When VTi5Sb2 (P-4m2) is calculated with DFT-r2SCAN, the formation enthalpy is -0.4 eV/atom.
We ran DFT-r2SCAN on the random-alloy phase of Zr0.5Y0.5Si (Cmcm) and found that its formation enthalpy is -0.9 eV/atom.